First-principles data

With r2SCAN, with a core hole, we obtain for X1-La2SiO5 (element: O) a mean O 1s core-level binding energy from core-hole calculations of 528.14 eV and a maximum O 1s BE difference between sites of 1.49 eV.